Simulation summary

orthorhombic Mn2Lu (space group Cmcm); r²SCAN; energy above hull 15 meV/atom; cohesive energy 3.70 eV/atom; states at Fermi level 0.72 per eV per atom; unenhanced Sommerfeld coefficient 5.13 mJ/(mol K²); density 8.63 g/cm³
Zr3FeC (space group Cmcm); r²SCAN; energy above hull 115 meV/atom; cohesive energy 6.26 eV/atom; states at Fermi level 0.67 per eV per atom; unenhanced Sommerfeld coefficient 7.90 mJ/(mol K²); density 6.58 g/cm³